Computed values

cadmium diarsenide (space group #14)
functional: r2SCAN+rVV10
cell volume: 649.0 Å³
number of formula units Z: 8
volume per atom: 27.04 Å³

Ni3CuN (space group Pm-3m)
functional: PET-OMat-S (machine-learned potential)
cell volume (Z = 1): 51.92 Å³
volume per atom: 10.38 Å³

TaIr$_5$ intermetallic (space group #12)
functional: LDA
cell volume: 171.0 Å³
number of atoms in the cell: 12

indium gallium aluminum arsenide (InGa$_2$Al$_3$As$_6$) (space group #8)
functional: PET-OMat-S (machine-learned potential)
cell volume (Z = 2): 589.5 Å³

zirconium nickel germanide (ZrNiGe) (space group #11)
functional: r²SCAN
cell volume: 279.2 Å³
number of atoms in the cell: 18

FeNi2P2O8 (space group P21/c)
functional: PBE+U
cell volume (Z = 2): 297.4 Å³
volume per atom: 11.44 Å³

TaOsP (space group Pnma)
functional: PET-MAD-S 1.6 (machine-learned potential)
cell volume: 171.0 Å³
number of atoms in the cell: 12

Si$_2$CGe (space group #156)
functional: GGA-PBE
cell volume: 62.22 Å³
number of formula units Z: 1
volume per atom: 15.55 Å³

erbium zirconium nitride (Er$_3$ZrN$_4$) (space group #65)
functional: r²SCAN
cell volume (16 atoms): 213.6 Å³

molybdenum manganese boride (MoMn$_2$B$_4$) (space group #71)
functional: r²SCAN
cell volume (Z = 2): 119.7 Å³

magnesium gold phosphide (MgAu$_2$P) (space group #63)
functional: r²SCAN
cell volume (16 atoms): 296.5 Å³

MgPd3Cu2 (space group P-3m1)
functional: SevenNet-l3i5 (machine-learned potential)
cell volume (6 atoms): 86.31 Å³
volume per atom: 14.39 Å³

CsCl-type MgAg
functional: GGA-PBEsol
cell volume (2 atoms): 35.36 Å³
volume per atom: 17.68 Å³

perovskite Ti$_3$AlC
functional: PET-MAD-S 1.6 (machine-learned potential)
cell volume: 72.37 Å³
number of atoms in the cell: 5
volume per atom: 14.47 Å³

WTeO$_6$ (space group #123)
functional: r2SCAN+SOC
cell volume (8 atoms): 107.6 Å³

ytterbium zirconium silicide (YbZrSi$_2$) (space group #38)
functional: MACE-MPA-0 (machine-learned potential)
cell volume (8 atoms): 156.8 Å³
volume per atom: 19.60 Å³

copper mercury oxide (CuHgO$_2$) (space group #156)
functional: GGA-PBEsol
cell volume (Z = 1): 54.49 Å³

Ge$_3$C (space group #160)
functional: GFN1-xTB (tight binding)
cell volume (hexagonal axes): 223.3 Å³
number of formula units Z: 3

Hg4P6N12O (space group I-43m)
functional: LDA
cell volume: 581.6 Å³
number of formula units Z: 2
volume per atom: 12.64 Å³

LaAlB$_2$O$_6$ (space group #148)
functional: r²SCAN
cell volume (hexagonal axes): 316.4 Å³
number of atoms in the cell: 30

ordered RuGe$_{0.5}$Si$_{0.5}$ (space group #225)
functional: r²SCAN
cell volume: 208.0 Å³
number of atoms in the cell: 16
volume per atom: 13.00 Å³

lanthanum bismuth sulfide (LaBiS$_3$) (space group #156)
functional: PET-OMat-S (machine-learned potential)
cell volume (5 atoms): 132.7 Å³
volume per atom: 26.54 Å³

V4Cr3 (space group Cm)
functional: SevenNet-l3i5 (machine-learned potential)
cell volume: 174.8 Å³
number of formula units Z: 2
volume per atom: 12.49 Å³

silver lanthanum oxide (AgLaO$_2$) (space group #194)
functional: SCAN+rVV10
cell volume: 125.7 Å³
number of formula units Z: 2